Simulation summary

Task: estimate the DFT-LDA result for Sb₂Se₂Te [R3m].
Answer: lowest optical-branch frequency at the BZ center (negative for an imaginary mode) 53.43 cm⁻¹

Q: What does DFT (PBEsol) give for K₂HgGeSe₄ [I-42m]?
A: The lowest optical-branch frequency at the BZ center (negative for an imaginary mode) is 36.82 cm⁻¹.

Q: What does r²SCAN+rVV10 give for ZrV₂S₅Se [Cm]?
A: The lowest optical-branch frequency at the BZ center (negative for an imaginary mode) is 64.42 cm⁻¹.

Q: What does r2SCAN meta-GGA give for NaLaS₂ (sodium lanthanum sulfide) [R-3m]?
A: The lowest optical-branch frequency at the BZ center (negative for an imaginary mode) is 110.6 cm⁻¹.

Task: estimate the rev-vdW-DF2 result for GeO [Pmn2₁].
Answer: lowest optical-branch frequency at the BZ center (negative for an imaginary mode) 92.66 cm⁻¹, orientation-averaged phonon thermal conductivity at 300 K 7.974 W/m·K and mean phonon thermal conductivity κph at 300 K, excluding phonon-isotope scattering 8.121 W/m·K

Task: estimate the DFT (PBEsol) result for RbAgTe (rubidium silver telluride) [P6₃/mmc].
Answer: lowest optical-branch frequency at the BZ center (negative for an imaginary mode) 34.87 cm⁻¹

Task: estimate the HSE06 hybrid DFT result for InGa3P4 [Pm] (at 6 GPa).
Answer: lowest optical-branch frequency at the BZ center (negative for an imaginary mode) 54.84 cm⁻¹

Q: What does r2SCAN meta-GGA give for CdHg₂Zn₂Se₅ (cadmium mercury zinc selenide) [R3m] (+1.2% (0001) biaxial strain)?
A: The lowest optical-branch frequency at the BZ center (negative for an imaginary mode) is 18.05 cm⁻¹.